Computed values

Calculations on MnCo5GeSi (Pmmn) with r²SCAN yield a total magnetic moment of 10.10 μB per formula unit.